| formula | symmetry | method | formation energy [eV/atom] |
|---|---|---|---|
| tetragonal RuSiSm | P4/nmm | r²SCAN | -0.86 |
| monoclinic Ag2BeO4Si | Pc | r²SCAN | -1.93 |
| T2-MgAl2C2 | P-3m1 | HSEsol | -0.15 |
| CaBi6O4(PO4)4 | P-1 | r²SCAN | -2.10 |
| orthorhombic BiLu5Te4 | Immm | r²SCAN | -1.19 |
| La5Co2Au | I4/mcm | r²SCAN | -0.21 |
| triclinic AgBiP2S6 | P-1 | r2SCAN+rVV10 | -0.35 |
| orthorhombic AgCa2Pd2 | Immm | r²SCAN | -0.61 |